Simulation summary

| Crystal | Space group | Functional | Result |
|---|---|---|---|
| V<sub>3</sub>Cr<sub>2</sub> | I4/mmm | DFT (r2SCAN) | elastic shear modulus 58 GPa; Young's modulus 156 GPa |
| BaTm<sub>2</sub>O<sub>4</sub> | Pnma | DFT (r2SCAN) | elastic shear modulus 70.6 GPa; Young's modulus 181 GPa; Poisson's ratio 0.28; volumetric mass density 8.58 g cm⁻³; bulk modulus (K) 135 GPa; A<sub>U</sub> 0.11 |